First-principles data

[r2SCAN] Sc2Ni3Ga (P63/mmc): partial DOS of Sc 3d states at EF per eV and Sc atom = 0.62, partial DOS of Ni 3d states at EF per eV and Ni atom = 0.49, partial DOS of Ga 4s states at EF per eV and Ga atom = 0.023, partial DOS of Ga 4p states at EF per eV and Ga atom = 0.56
[r2SCAN] Cu2Au4Al (I4/mmm): partial DOS of Cu 3d states at EF per eV and Cu atom = 0.14, partial DOS of Au 5d states at EF per eV and Au atom = 0.094, partial DOS of Al 3p states at EF per eV and Al atom = 0.53
[r2SCAN] Mn₃NiIr₁₂ (P4/mmm): partial DOS of Mn 3d states at EF per eV and Mn atom = 0.57, partial DOS of Ni 3d states at EF per eV and Ni atom = 0.57, partial DOS of Ir 5d states at EF per eV and Ir atom = 0.92
[r2SCAN] ordered LaGe₁.₅Si₀.₅ (Fmmm): partial DOS of La 5d states at EF per eV and La atom = 0.61, partial DOS of La 4f states at EF per eV and La atom = 0.15, partial DOS of Ge 4s states at EF per eV and Ge atom = 0.085, partial DOS of Ge 4p states at EF per eV and Ge atom = 0.30, partial DOS of Si 3p states at EF per eV and Si atom = 0.30
[r2SCAN] Mg3Pd2Zn2Ga4 (P-3m1): partial DOS of Pd 4d states at EF per eV and Pd atom = 0.18, partial DOS of Zn 3d states at EF per eV and Zn atom = 0.012, partial DOS of Ga 4s states at EF per eV and Ga atom = 0.072, partial DOS of Ga 4p states at EF per eV and Ga atom = 0.50
[r2SCAN] TiCu₄Zn₅ (P4/mmm): partial DOS of Ti 3d states at EF per eV and Ti atom = 0.97, partial DOS of Cu 3d states at EF per eV and Cu atom = 0.070, partial DOS of Zn 3d states at EF per eV and Zn atom = 0.009
[r2SCAN] SrIrBN (P4/nmm): partial DOS of Sr 4d states at EF per eV and Sr atom = 0.047, partial DOS of Ir 5d states at EF per eV and Ir atom = 1.17, partial DOS of B 2p states at EF per eV and B atom = 0.062, partial DOS of N 2p states at EF per eV and N atom = 0.15
[r2SCAN] Ta₄MoIr₅ (P4/mmm): partial DOS of Ta 5d states at EF per eV and Ta atom = 0.86, partial DOS of Mo 4d states at EF per eV and Mo atom = 0.84, partial DOS of Ir 5d states at EF per eV and Ir atom = 0.37
[r2SCAN] LaPtInGa2 (P4/nmm): partial DOS of Ga 4p states at EF per eV and Ga atom = 0.28
[r2SCAN] La₂Zn₇Al (P4̄m2): partial DOS of La 5d states at EF per eV and La atom = 1.46, partial DOS of La 4f states at EF per eV and La atom = 0.096, partial DOS of Zn 3d states at EF per eV and Zn atom = 0.013, partial DOS of Al 3p states at EF per eV and Al atom = 0.39
[r2SCAN] YSc3Al4 (Pmma): partial DOS of Y 4d states at EF per eV and Y atom = 0.81, partial DOS of Sc 3d states at EF per eV and Sc atom = 0.82, partial DOS of Al 3p states at EF per eV and Al atom = 0.16
[r2SCAN] Y₂MgRu₂ (Immm): partial DOS of Y 4d states at EF per eV and Y atom = 0.53, partial DOS of Ru 4d states at EF per eV and Ru atom = 0.86